We ran r²SCAN+rVV10 on rhombohedral Mg$_9$Zn$_2$O$_{10}$(OH)F (space group R$\bar{3}$m) and found that its total magnetic moment is 0.00 μB per formula unit.
We ran DFT (r2SCAN) on trigonal ZnBeS$_2$ (space group P3m1) and found that its total magnetic moment is 0.00 μB per formula unit.
We ran r²SCAN+U on monoclinic Fe$_2$OF$_4$ (space group P2/m) and found that its total magnetic moment is 0.00 μB per formula unit.
When CoCu (space group P63/mmc) is calculated with hybrid DFT (HSE06) (remark: another spin order may be lower), the total magnetic moment is 1.89 μB per formula unit.
When cubic gallium(III) fluoride (space group Pm$\bar{3}$m) is calculated with DFT (r2SCAN), the total magnetic moment is 0.00 μB per formula unit.
When rhombohedral Ba$_2$Sr$_2$Bi$_3$SnO$_{12}$ (space group R$\bar{3}$) is calculated with r²SCAN+rVV10, the total magnetic moment is 0.00 μB per formula unit.
We ran r²SCAN+rVV10 on trigonal TlMgNpCl$_6$ (space group P$\bar{3}$1c) and found that its total magnetic moment is 0.00 μB per formula unit.
We ran DFT-PBEsol on tetragonal neptunium diantimonide (space group P4/nmm) (remark: not the ground state) and found that its total magnetic moment is 3.28 μB per formula unit.